DFT results

Calculations on hexagonal ordered MoSe₁.₅S₀.₅ (space group P-6m2, #187) with r2SCAN+rVV10 and r2SCAN yield a valence-band Fröhlich constant of 0.028, a hole-polaron binding energy Eb of 1.0 meV and a polaronic hole mass of 0.87 m_0.
Calculations on monoclinic molybdenum trioxide (space group Pc, #7) with DFT-r2SCAN yield a valence-band Fröhlich constant of 3.58, a hole-polaron binding energy Eb of 251 meV and a mean polar LO phonon energy of 67 meV.